Q: What does r2SCAN give for Mg3TaIr4 (Im-3m, No. 229)?
A: The calculated density is 14.20 g cm⁻³, the decomposition energy ΔEd (compound minus competing phases) is 45 meV/atom, the E_coh per atom is 5.77 eV atom⁻¹ and the electronic DOS g(EF) is 0.25 per eV per atom.

Task: estimate the r2SCAN result for InIrO4 (P2/c, No. 13).
Answer: calculated density 8.72 g cm⁻³, decomposition energy ΔEd (compound minus competing phases) 81 meV/atom, E_coh per atom 4.65 eV atom⁻¹ and electronic DOS g(EF) 0.37 per eV per atom

Q: What does r2SCAN give for Sr12Co10O27 (P1, No. 1)?
A: The calculated density is 5.36 g cm⁻³, the decomposition energy ΔEd (compound minus competing phases) is -1 meV/atom and the E_coh per atom is 5.18 eV atom⁻¹.

Q: What does r2SCAN give for Ba4Ir3O10 (P21/c)?
A: The calculated density is 8.38 g cm⁻³, the decomposition energy ΔEd (compound minus competing phases) is -7 meV/atom, the E_coh per atom is 5.38 eV atom⁻¹ and the electronic DOS g(EF) is 0.24 per eV per atom.

Q: What does r2SCAN give for NiPd2 (I4/mmm, No. 139)?
A: The calculated density is 11.03 g cm⁻³, the decomposition energy ΔEd (compound minus competing phases) is 4 meV/atom, the E_coh per atom is 4.30 eV atom⁻¹ and the electronic DOS g(EF) is 0.84 per eV per atom.

Q: What does r²SCAN+rVV10 give for Bi3Se2S2 (R-3m, No. 166) (spin-paired calculation)?
A: The calculated density is 7.27 g cm⁻³, the E_coh per atom is 3.05 eV atom⁻¹ and the electronic DOS g(EF) is 0.335 per eV per atom.

Q: What does r²SCAN+rVV10 give for amorphous In0.67Al0.33O1.5 (remark: a learned potential made the glass)?
A: The mass density (ρ) is 5.80 g cm⁻³.

Q: What does r2SCAN give for Ti4Ag2SiC2 (P63/mmc)?
A: The calculated density is 6.07 g cm⁻³, the decomposition energy ΔEd (compound minus competing phases) is 94 meV/atom, the E_coh per atom is 5.56 eV atom⁻¹ and the electronic DOS g(EF) is 0.39 per eV per atom.

Task: estimate the r2SCAN result for Ca2Ga2Se2S3 (P-3m1, No. 164).
Answer: calculated density 3.62 g cm⁻³ and E_coh per atom 4.01 eV atom⁻¹

Q: What does r²SCAN+rVV10 give for amorphous Hf0.9Ge0.05Te0.05Ox (remark: a learned potential made the glass)?
A: The mass density (ρ) is 9.04 g cm⁻³.

Task: estimate the r2SCAN result for ordered Hf0.5Zr0.5TaN (Imma, No. 74).
Answer: calculated density 12.78 g cm⁻³, ⟨dNN⟩ 2.149 angstrom, a-axis length 4.700 angstrom, cell length b 4.700 angstrom, c-axis length 15.52 angstrom and average distance from Zr to its 5 nearest neighbors 2.323 angstrom

Q: What does r2SCAN give for Rh7Pt3Sn2 (P-3m1)?
A: The calculated density is 14.17 g cm⁻³, the decomposition energy ΔEd (compound minus competing phases) is 56 meV/atom, the E_coh per atom is 5.32 eV atom⁻¹ and the electronic DOS g(EF) is 0.91 per eV per atom.